Formula; Case; Method; Surface IP [eV]
α-As4S4; (11-1)-oriented surface; r2SCAN+rVV10; 5.67